Simulation summary

Calculations on Si with 3×10¹³ cm⁻³ Sb at −0.025% strain with VASP (PBEsol) yield an E_b of 35.9 meV, a root mean square (RMS) radius of 3.11 nm and a temperature at which carriers freeze out of 41.5 K.